With r²SCAN with HSE06 band edges, we obtain for interstitial O in tetragonal SrSnO3 (space group I4/mcm) (remark: further charges may be stable) a PL FWHM (300 K, hole capture, initial charge -2) of 0.65 eV.

Calculations on Li on Ca's site in Ca4SiN4 (space group P21/c) (site 4e at 0.35 0.65 0.23) with r²SCAN with HSE06 band edges yield a photoluminescence linewidth at 300 K for recombination of a conduction-band electron with the defect in charge state 0 of 0.46 eV.

With DFT-HSE06, we obtain for Ni on Ti's site in rutile TiO2 (space group P42/mnm) (remark: further charges may be stable) a photoluminescence linewidth at 300 K for recombination of a conduction-band electron with the defect in charge state -1 of 0.72 eV.

With r²SCAN with HSE06 band edges, we obtain for an interstitial H atom in Sr2YAg5S6 (space group C2/m) a PL FWHM (300 K, hole capture, initial charge -1) of 0.33 eV.

With r²SCAN with HSE06 band edges, we obtain for a vanadium-on-La substitution in LaAgOTe (space group P4/nmm) (remark: further charges may be stable) a photoluminescence linewidth at 300 K for recombination of a conduction-band electron with the defect in charge state 0 of 0.55 eV.

With r²SCAN with HSE06 band edges, we obtain for Ta on Co's site in Sr2CoTaO6 (space group Fm-3m) (remark: further charges may be stable) a PL FWHM (300 K, hole capture, initial charge +1) of 0.59 eV.

Calculations on Mg vacancy in Mg2SnSiAs4 (space group I-4) (site 2c at 0 0.5 0.25) with r²SCAN+rVV10 with HSE06 band edges (remark: further charges may be stable) yield a photoluminescence linewidth at 300 K for recombination of a conduction-band electron with the defect in charge state +2 of 0.32 eV.

With r²SCAN with HSE06 band edges, we obtain for a Co-on-Zn substitution in Cu2ZnSiS4 (space group Pc) (remark: Its formation energy is below zero at every Fermi level, so either the crystal takes up this defect in bulk, or a competing phase that would limit it isn't listed) a PL FWHM (300 K, hole capture, initial charge -1) of 0.25 eV.

Calculations on an Al-on-Zn substitution in LiZn(CO3)(OH) (space group Pmn21) with r²SCAN with HSE06 band edges (remark: further charges may be stable) yield a PL FWHM (300 K, hole capture, initial charge 0) of 1.24 eV.

Calculations on a Fe-on-Mg substitution in MgZn2Se3 (space group Cc) with r²SCAN with HSE06 band edges yield a photoluminescence linewidth at 300 K for recombination of a conduction-band electron with the defect in charge state +1 of 0.28 eV.

With DFT-HSE06, we obtain for a F-on-O substitution in Li3NbO4 (space group I-43m) (site 24g at 0.12 0.12 0.64) a PL FWHM (300 K, hole capture, initial charge 0) of 0.77 eV.

Calculations on a vanadium-on-Be substitution in wurtzite BeO (space group P63mc) with r²SCAN with HSE06 band edges yield a PL FWHM (300 K, hole capture, initial charge 0) of 0.84 eV.

Calculations on interstitial Ti in cubic SrTiO3 (space group Pm-3m) with DFT-HSE06 (remark: The perfect crystal gains by a distortion that a defect or a carrier set off in the larger supercell, so it is probably unstable at 0 K, and these numbers are for the undistorted form) yield a PL FWHM (300 K, hole capture, initial charge +3) of 0.62 eV.

Calculations on Pr on Ag's site in Rb2AgAs3Se6 (space group P21/c) with r²SCAN+rVV10 with HSE06 band edges (remark: further charges may be stable) yield a photoluminescence linewidth at 300 K for recombination of a conduction-band electron with the defect in charge state +2 of 0.41 eV.

Calculations on O vacancy in Zr3TiO8 (space group I-42m) (site 8i at 0.21 0.21 0.16) with r²SCAN with HSE06 band edges (remark: further charges may be stable) yield a PL FWHM (300 K, hole capture, initial charge 0) of 0.61 eV.

Calculations on a S antisite on the Cd site in Mg2CdS3 (space group Fdd2) with r²SCAN with HSE06 band edges yield a PL FWHM (300 K, hole capture, initial charge -1) of 0.56 eV.

Calculations on Br on Se's site in Mg2P2Se6 (space group R-3) with r²SCAN+rVV10 with HSE06 band edges yield a PL FWHM (300 K, hole capture, initial charge -1) of 0.39 eV.

With DFT-HSE06, we obtain for a P antisite on the In site in ordered In0.25Al0.75P (space group P-43m) a PL FWHM (300 K, hole capture, initial charge +1) of 0.32 eV.

Calculations on a Sn-on-In substitution in InAl2Sb3 (space group Cc) with r²SCAN+rVV10 with HSE06 band edges yield a PL FWHM (300 K, hole capture, initial charge 0) of 0.20 eV.

Calculations on a missing Sn atom in 1T-SnS2 with r²SCAN+rVV10 with HSE06 band edges yield a PL FWHM (300 K, hole capture, initial charge +1) of 0.41 eV.

With DFT-HSE06, we obtain for a Cl-on-O substitution in tetragonal ZrO2 (remark: further charges may be stable) a PL FWHM (300 K, hole capture, initial charge 0) of 0.66 eV.

With r²SCAN with HSE06 band edges, we obtain for a N-on-O substitution in V2Te2O9 (space group P21/c) (site 4e at 0.19 0.64 0.95) a photoluminescence linewidth at 300 K for recombination of a conduction-band electron with the defect in charge state 0 of 0.54 eV.

Calculations on a N-on-O substitution in Y4Si2O7S3 (space group I41/amd) (site 8e at 0 0.25 0.15) with r²SCAN with HSE06 band edges (remark: further charges may be stable) yield a photoluminescence linewidth at 300 K for recombination of a conduction-band electron with the defect in charge state 0 of 0.54 eV.

Calculations on interstitial Te in ordered Cd0.75Zn0.25Te (space group P-43m) with r²SCAN+rVV10 with HSE06 band edges yield a photoluminescence linewidth at 300 K for recombination of a conduction-band electron with the defect in charge state +1 of 0.21 eV.

With r²SCAN+rVV10 with HSE06 band edges, we obtain for an Ag-on-Cd substitution in CsNiCl3-type CsCdBr3 a photoluminescence linewidth at 300 K for recombination of a conduction-band electron with the defect in charge state 0 of 0.50 eV.

Calculations on interstitial Mg in Ba2Mg3F10 (space group C2/m) with r²SCAN with HSE06 band edges (remark: further charges may be stable) yield a PL FWHM (300 K, hole capture, initial charge +1) of 0.82 eV.

Calculations on a missing S atom in I-Cu2WS4 (space group I-42m) with r²SCAN+rVV10 with HSE06 band edges yield a photoluminescence linewidth at 300 K for recombination of a conduction-band electron with the defect in charge state +1 of 0.30 eV.

With r²SCAN+rVV10 with HSE06 band edges, we obtain for a missing Cd atom in ordered Mg0.5Cd0.5Te (space group I-42d) a photoluminescence linewidth at 300 K for recombination of a conduction-band electron with the defect in charge state -1 of 0.37 eV.

With r²SCAN+rVV10 with HSE06 band edges, we obtain for a B-on-Si substitution in SiS2 (space group P21/c) a photoluminescence linewidth at 300 K for recombination of a conduction-band electron with the defect in charge state 0 of 0.47 eV.

With r²SCAN+rVV10 with HSE06 band edges, we obtain for Sn on Bi's site in Bi4Se3S3 (space group Pmc21) (site 2a at 0 0.09 0) (remark: further charges may be stable) a photoluminescence linewidth at 300 K for recombination of a conduction-band electron with the defect in charge state 0 of 0.30 eV.

With r²SCAN+rVV10 with HSE06 band edges, we obtain for Li on Mg's site in MgZnSe2 (space group I-42d) (remark: further charges may be stable) a photoluminescence linewidth at 300 K for recombination of a conduction-band electron with the defect in charge state 0 of 0.38 eV.

With r²SCAN+rVV10 with HSE06 band edges, we obtain for a F-on-S substitution in BaS3 (space group P-421m) (site 4e at 0.18 0.68 0.48) a photoluminescence linewidth at 300 K for recombination of a conduction-band electron with the defect in charge state 0 of 0.39 eV.